Computed values

Compound & Space group & Functional & Result \\
\hline
orthorhombic FeC6N2H4Br2 & Pmc21, no. 26 & r2SCAN+rVV10 & effective electron mass in the c direction 2.3 m_0; m_e*[100] 3.6 m_0; b-axis electron effective mass 11 m_0 \\
triclinic O5 V3 & P-1, no. 2 & r2SCAN+U & m_e* (2° from [110]) 3.4 m_0; m_e* (9° from [1−1−1]) 4.1 m_0; m_e* (6° from [101]) 8.8 m_0 \\
monoclinic Cl4 Cs1 I1 & C2/c, no. 15 & r2SCAN+rVV10 & m_e*[100] 1.4 m_0; b-axis electron effective mass 4.2 m_0; conduction-band effective mass normal to the (001) plane 12 m_0 \\
rhombohedral Au3 Cs1 Na2 Sb2 & R-3m, no. 166 & r2SCAN+rVV10 & conduction-band effective mass parallel to the ab plane 0.16 m_0; effective electron mass in the c direction 0.29 m_0 \\
TlThTe2Br & P21/m & r2SCAN+rVV10 & b-axis electron effective mass 0.47 m_0; m_e*[100] 1.7 m_0 \\
monoclinic Ba1 Bi2 Ga2 O7 & C2, no. 5 & r²SCAN & b-axis electron effective mass 0.63 m_0; m_e*[100] 0.73 m_0; conduction-band effective mass normal to the (001) plane 7.7 m_0 \\
monoclinic C10H8N2O4 & P21, no. 4 & r2SCAN+rVV10 & b-axis electron effective mass 8.2 m_0; electron effective mass m_e* at 2° from a 9.6 m_0; electron effective mass in a direction tilted 2 degrees from the perpendicular to the ab plane 46 m_0 \\
orthorhombic Fr2 Pt1 S2 & Immm, no. 71 & r2SCAN+rVV10 & m_e*[100] 0.73 m_0; b-axis electron effective mass 1.5 m_0; effective electron mass in the c direction 2.4 m_0 \\
tetragonal As1 Ca2 Cl3 Sr1 & P4/mmm, no. 123 & r2SCAN+rVV10 & conduction-band effective mass parallel to the ab plane 0.51 m_0; effective electron mass in the c direction 0.66 m_0 \\
monoclinic Cl2 F4 Sn1 Tl2 & C2/m, no. 12 & r2SCAN+rVV10 & m_e* (3° from [10−1]) 0.47 m_0; b-axis electron effective mass 0.98 m_0; electron effective mass in a direction tilted 21 degrees from the perpendicular to the ab plane 1.4 m_0 \\
monoclinic Cd1 Mg1 O7 P2 & C2, no. 5 & r²SCAN & m_e* (14° from [101]) 0.48 m_0; b-axis electron effective mass 0.51 m_0; m_e* (7° from [10−1]) 0.57 m_0 \\
Np2O2BrCl & P4mm & r²SCAN & conduction-band effective mass parallel to the ab plane 1.2 m_0; effective electron mass in the c direction 2.4 m_0 \\